First-principles data

ThCr2Si2-type LaPd2As2, (101) surface plane, As-terminated, with Pd beneath
functional: r2SCAN
Δz of surface As (positive away from the slab center): -0.06 Å

AlSb, (110) surface plane, AlSb-terminated, with AlSb beneath
functional: r2SCAN+rVV10
Δz of surface Al (positive away from the slab center): -0.53 Å
Δz of surface Sb (positive away from the slab center): 0.26 Å

ScV2Ga4 [I4/mmm], (101) surface plane, terminated by 2 Ga, with V beneath
functional: r2SCAN
Δz of surface Ga (positive away from the slab center): 0.03 Å

BaSi2O4(OH)2·2H2O [P21/c], (001) surface plane, terminated by H (out of O3H), with O (out of SiOH), H, SiH (out of SiOH), H, 3 O (out of O3H) and BaO beneath
functional: r2SCAN
Δz of surface H (positive away from the slab center): -1.00 Å

Zr5Sn3N [P63/mcm], (0001) surface plane, terminated by half a layer of Zr2N, with Zr3Sn3 beneath
functional: r2SCAN
Δz of surface Zr (positive away from the slab center): -0.01 Å
Δz of surface N (positive away from the slab center): -0.57 Å

Y2Si2O7 [Pnma], (010) surface, ending in Y over 2 O
functional: r2SCAN
Δz of surface Y (positive away from the slab center): -0.49 Å

MgSnF6 [R-3], (10-14) surface, ending in half a plane of F over half a plane of F and MgSnF2
functional: r2SCAN
Δz of surface F (positive away from the slab center): 0.07 Å

beta-CaB4O7, (010) surface plane, terminated by 2 O, with CaB2 beneath
functional: r2SCAN
Δz of surface O (positive away from the slab center): -0.06 Å

Zr3TiN [C2/m], (11-1) surface, ending in Zr over Zr2Ti
functional: r2SCAN
Δz of surface Zr (positive away from the slab center): -0.02 Å

LaPt3Al2 [P6/mmm], (11-21) surface plane, terminated by half a layer of Pt, with LaPt2Al2 beneath
functional: r2SCAN
Δz of surface Pt (positive away from the slab center): -0.54 Å

2H-GaSb, (10-10) surface plane, GaSb-terminated, with GaSb beneath
functional: r2SCAN+rVV10
Δz of surface Ga (positive away from the slab center): -0.57 Å
Δz of surface Sb (positive away from the slab center): 0.28 Å

Nd3CuSnS7 [P63], (10-10) surface plane, terminated by half a layer of Cu, with S beneath
functional: r2SCAN
Δz of surface Cu (positive away from the slab center): -0.85 Å